BaAsTeO$_6$ (space group P312) | r2SCAN meta-GGA | L* (CIELAB colour) 42 | CIE 1976 a* coordinate -4 | b* value -2 | C* value in CIELAB color space 4
TaW2ReS8 (space group Cm, #8), -1% uniaxial strain parallel to [001] | r2SCAN+D3(BJ) | distance from S to its farthest first-shell neighbor 2.439 Å | average strain perpendicular to the loading direction 0.200 %
Eu$_2$CdBi$_2$ (space group Cmc2$_1$) | r2SCAN meta-GGA | lowest q = 0 optical phonon frequency ν$_{opt}$ (minus sign if imaginary) 37.15 1/cm
B3 BeSe, biaxial ε$_∥$ = -1%, (111) plane | GLLB-SC | harmonic mean of the directional hole effective masses 0.389 m0
BaSrMgCl$_6$ (space group P$\bar{3}$1c) | r2SCAN+rVV10 | distance between the nearest magnesium and chlorine atoms 2.52 Å | distance between the nearest strontium and chlorine atoms 2.87 Å | distance between the nearest barium and chlorine atoms 3.07 Å
Y$_5$FeRh$_4$H$_{30}$ (space group R$\bar{3}$m) | DFT (PBEsol) (remark: the magnetic order is undecided) | largest atomic magnetic moment 0.74 μ_B | saturation magnetization 0.04 T | abs(P(E$_F$)) 78 % | energy of the lowest non-ferromagnetic order relative to the ferromagnetic state 0.0 meV per magnetic atom
CaAgP (0001)/Na$_2$O (111) stack | r2SCAN+rVV10 | ideal work of separation 1.03 J m-2 | closest atomic contact across the interface 2.13 Å | interface dipole Δ 0.89 eV
Ti2V2SSe7 (space group P3m1), on the lattice of Ti2Mo2SSe7 | vdW-DF2 | total magnetic moment per atom 0.15 Bohr magnetons per atom
Ca$_4$PdGe$_3$ (space group Pmm2) | r2SCAN meta-GGA | ε$_2$^inter(0.5 eV) 14 | ε$_2$^inter(0.75 eV) 18 | ε$_2$^inter(1 eV) 14 | ε$_2$^inter(1.25 eV) 13 | ε$_2$^inter(1.5 eV) 9.4 | ε$_2$^inter(2 eV) 13
LaPt$_2$Zn (space group Pmmn) | r2SCAN meta-GGA | distance between the nearest platinum and zinc atoms 2.59 Å | distance between the nearest lanthanum and platinum atoms 3.11 Å
LaAgTeS (space group R$\bar{3}$m) | r2SCAN + SOC | Seebeck coefficient S (undoped, DOS scattering, 900 K) 394 μV/K
trigonal BaSi$_2$ (space group P$\bar{3}$m1) | r2SCAN meta-GGA | elastic stiffness C11 123 GPa | elastic stiffness C12 32.9 GPa | elastic stiffness C13 26.9 GPa | elastic stiffness C33 83.9 GPa | elastic stiffness C44 51.6 GPa | elastic stiffness C14 -21.2 GPa
R-3c LaAlO3(0001) on P42/mnm MgF2(101) | r2SCAN+rVV10 | ideal work of separation 1.32 J m-2 | closest atomic contact across the interface 1.90 Å | interface dipole Δ -0.63 eV
CsScCl$_2$F$_2$ (space group P4/mmm) | r2SCAN+rVV10 | number of electrons in occupied 5p states per Cs atom 6.0 | occupied Cs 5p band centre relative to the VBM -5.69 eV | number of electrons in occupied 3d states per Sc atom 1.1 | occupied Sc 3d band centre relative to the VBM -3.01 eV | number of electrons in occupied 3p states per Cl atom 5.6 | occupied Cl 3p band centre relative to the VBM -0.65 eV
ZnAlAsS (space group R3m), point defect V$_{\mathrm{As}}$, at the defect's most favorable μ limit | r2SCAN with HSE06 band edges (remark: further charges may be stable) | formation energy with the Fermi level at midgap 3.21 eV
Tl$_2$MoO$_4$ (space group C2) | r2SCAN meta-GGA | energy above the convex hull 0.0 meV/atom | atomisation energy per atom 4.70 eV/atom | theoretical density 6.91 g cm⁻³ | energy of formation including the spin-orbit interaction -1.624 eV/atom